Computed values

According to r²SCAN, SrIrAs2 [R-3m] has a lightness in the CIE L*a*b* color space of 67, an a* value of 2, a b* (CIELAB color) of 3 and a metric chroma C*ab of 3. At the r2SCAN+rVV10 level, CsYbAlTe3 [Cmcm] shows a lightness in the CIE L*a*b* color space of 51, an a* value of 0.00, a b* (CIELAB color) of -3 and a metric chroma C*ab of 3. According to r²SCAN, MgTiPd6 [P4/mmm] has a lightness in the CIE L*a*b* color space of 85, an a* value of 0.00, a b* (CIELAB color) of 3 and a metric chroma C*ab of 3. According to r²SCAN, TaNb14Zn [P4/mmm] has a lightness in the CIE L*a*b* color space of 84, an a* value of 3, a b* (CIELAB color) of 9 and a metric chroma C*ab of 10.